Calculated properties

With r2SCAN meta-GGA, we obtain for the Nd-Rh-Zn compound NdRhZn [Pnma, #62] a cell volume V (Z = 4) of 238.1 Å³.
Calculations on ScZn2In [P4/mmm] with r2SCAN meta-GGA yield a volume of the unit cell of 73.15 Å³, a number of formula units Z of 1 and a volume per atom of 18.29 Å³.